Simulation summary

## TeF₄ (tellurium(IV) fluoride) in P2₁2₁2₁, (100) surface plane, terminated by F over F and TeF
r²SCAN+rVV10 results
surface energy per unit area: 0.30 J m-2

## CaMoO4 in I41/amd, (101) surface, ending in O over Mo, O and 2 O
r²SCAN results
surface energy per unit area: 0.66 J m-2

## Pb2 Sn1 Sr3 Te6 in C2/m, (130) surface plane
r²SCAN results
surface energy per unit area: 0.35 J m-2

## Bi1 In2 Ni2 in P3m1, (112̄0) surface plane, 8.8 Å film
MS-PBEl results
remark: doubtful: it includes the strain energy of another functional's geometry
surface energy per unit area: 0.63 J m-2

## Pt1 Rb2 Te2 in Immm, (100) surface plane, 6.0 Å film
r²SCAN results
surface energy per unit area: 0.66 J m-2

## Ca1 La1 Si2 in Cmcm, (001) surface plane, 16.4 Å film
optB86b-vdW results
remark: doubtful: it includes the strain energy of another functional's geometry
surface energy per unit area: 1.17 J m-2

## CsCl-type LaCd in Pm3̄m, (111) surface plane, terminated by half a layer of Cd over La
r²SCAN results
surface energy per unit area: 0.91 J m-2

## Li2MgZnTi12N16 in P4/mmm, (001) surface
r²SCAN results
surface energy per unit area: 1.28 J m-2

## GaSe in Pnnm, (100) surface
r²SCAN results
remark: perhaps lowered by a distortion
surface energy per unit area: 0.32 J m-2

## Ag3 Ge2 P6 Si3 in I4̄3m, (111) surface plane
r²SCAN results
remark: may be polar
surface energy per unit area: 1.08 J m-2

## Ag1 Cl3 Mg1 in R3̄, (112̄0) surface plane, 9.7 Å film
PET-MAD-S 1.6 (machine-learned potential) results
surface energy per unit area: 0.24 J m-2

## BiTeI (bismuth tellurium iodide) in F4̄3m, (210) surface plane
r²SCAN+rVV10 results
surface energy per unit area: 0.25 J m-2